DFT results

SevenNet-0 (machine-learned potential) predicts that Sc5AlIn2N8 [P2] has a volume of the unit cell of 183.3 Å³, a number of formula units Z of 1 and a volume per atom of 11.46 Å³.
DFT-PBEsol predicts that ZrTiFe<sub>4</sub> [F-43m] (remark: doubtful) has a volume of the unit cell of 313.3 Å³ and a number of atoms in the cell of 24.
PET-MAD-S 1.6 (machine-learned potential) predicts that PbS [R3m] has a volume of the unit cell (hexagonal axes, Z = 9) of 571.2 Å³ and a volume per atom of 31.73 Å³.
DFT-r2SCAN predicts that SrPdZnGa [R3m] has a volume of the unit cell (hexagonal axes) of 273.5 Å³ and a number of formula units Z of 3.